First-principles data

formula & space group & method & remark & result \\
\hline
tetragonal InTlTe$_2$ & - & r²SCAN & - & unit cell volume (Z = 4) 545.5 Å³; volume per atom 34.10 Å³ \\
Mn$_5$Ge$_3$ & P6$_3$/mcm, No. 193 & r²SCAN & - & unit cell volume (Z = 2) 224.0 Å³; volume per atom 14.00 Å³ \\
Be$_4$Cu$_2$S$_3$ & P$\bar{4}$m2, No. 115 & GGA-PBE & - & unit cell volume 125.8 Å³; number of formula units Z 1 \\
Ga$_2$MgO$_2$ & I4$_1$/amd, No. 141 & r²SCAN & - & unit cell volume 282.0 Å³; number of atoms in the cell 20 \\
NaAlGa & P4/nmm & GGA-PBEsol & - & unit cell volume 128.4 Å³; number of atoms in the cell 6 \\
K2Li4SbAs & Pmm2 & AM05 & - & unit cell volume 204.1 Å³; number of atoms in the cell 8 \\
In$_2$Na$_2$SiS$_6$ & Cc, No. 9 & r2SCANh & - & unit cell volume 1107 Å³; number of atoms in the cell 44 \\
BeCd$_2$MgSSe$_3$ & Pm, No. 6 & B3PW91 & - & unit cell volume 194.9 Å³; number of formula units Z 1 \\
Sc$_2$BiLaO$_6$ & Imm2, No. 44 & GGA-PBEsol & - & unit cell volume 260.7 Å³; number of atoms in the cell 20 \\
TaNdO$_4$ & P2$_1$/c, No. 14 & r²SCAN & - & unit cell volume (24 atoms) 342.0 Å³ \\
Ag2S & Pca21 & r²SCAN & - & unit cell volume (12 atoms) 250.9 Å³; volume per atom 20.91 Å³ \\
Al4PN3 & R3m & PET-OMat-S (machine-learned potential) & - & unit cell volume (hexagonal axes, 24 atoms) 302.8 Å³ \\
Au$_2$Nb$_3$ & I4/mmm, No. 139 & r²SCAN & - & unit cell volume (Z = 2) 176.9 Å³; volume per atom 17.69 Å³ \\
Ag$_2$KRbSe$_2$ & P4mm, No. 99 & PBEsol+D3(BJ)-ATM & - & unit cell volume 147.6 Å³; number of formula units Z 1 \\
HgCdRb$_2$Sb$_2$ & P$\bar{6}$m2, No. 187 & mBEEF & - & unit cell volume (6 atoms) 227.9 Å³ \\
GaS & P6$_3$mc, No. 186 & PBE+D3(BJ) & - & unit cell volume 344.3 Å³; number of atoms in the cell 16; volume per atom 21.52 Å³ \\
Na4Ca4Mn8Sn3Sb5 & Pmm2 & r²SCAN & - & unit cell volume 592.3 Å³; number of formula units Z 1 \\
Cr$_3$Sr$_2$As$_2$O$_2$ & I4/mmm, No. 139 & r²SCAN & - & unit cell volume 306.2 Å³; number of formula units Z 2; volume per atom 17.01 Å³ \\
RhThP & F$\bar{4}$3m, No. 216 & r²SCAN & - & unit cell volume (12 atoms) 262.4 Å³ \\
Zn$_2$Cd$_2$SSe$_3$ & R3m, No. 160 & Stillinger-Weber (force field) & - & unit cell volume (hexagonal axes) 584.0 Å³; number of formula units Z 3; volume per atom 24.33 Å³ \\
NiPtAl4 & P4/mmm & GGA-PBEsol & - & unit cell volume 95.95 Å³; number of atoms in the cell 6; volume per atom 15.99 Å³ \\
LiOH & P4/nmm, No. 129 & r²SCAN & - & unit cell volume (6 atoms) 52.98 Å³ \\
ZnNb$_2$Hf$_2$ & I4/mmm, No. 139 & r²SCAN & - & unit cell volume (10 atoms) 186.9 Å³ \\
AlPt$_3$Y$_2$ & P6$_3$/mmc, No. 194 & r²SCAN & - & unit cell volume (12 atoms) 221.4 Å³ \\
ZrRuN$_2$ & C2/m, No. 12 & r²SCAN & - & unit cell volume (24 atoms) 256.0 Å³ \\
MoN$_{12}$ & R$\bar{3}$, No. 148 & r²SCAN & - & unit cell volume (hexagonal axes, 39 atoms) 694.2 Å³ \\
Au & - & GGA-PBE & - & unit cell volume 72.65 Å³; number of atoms in the cell 4; volume per atom 18.16 Å³ \\
MgZn5O6 & P31m & GGA-PBEsol & - & unit cell volume (12 atoms) 142.3 Å³ \\
Lu$_2$O$_2$S & P6$_3$/mmc, No. 194 & r²SCAN & - & unit cell volume (Z = 2) 155.2 Å³; volume per atom 15.52 Å³ \\
Y$_4$CeS$_7$ & Cm, No. 8 & r²SCAN & - & unit cell volume (Z = 2) 566.6 Å³ \\
FeAu3 & Pm-3m & r²SCAN & not the ground state & unit cell volume 66.35 Å³; number of atoms in the cell 4 \\
Al$_3$GaZnMgO$_8$ & R3m, No. 160 & SevenNet-0 (machine-learned potential) & - & unit cell volume (hexagonal axes, 42 atoms) 419.8 Å³ \\